First-principles data

SrMg4 (space group P4/nmm), no spin
functional: DFT-r2SCAN
density: 2.11 g/cm³
cohesive energy: 1.75 eV/atom
states at Fermi level: 0.359 per eV per atom